With r2SCAN+rVV10, we obtain for a (331) slab of BiAuCaSr (F$\bar{4}$3m) (outermost layer half a layer of Au, subsurface Sr and, on the other side, outermost layer half a layer of Au, subsurface Ca) a mean surface energy of 0.69 J/m² and a mean tensile surface stress averaged over directions of 0.8 N/m.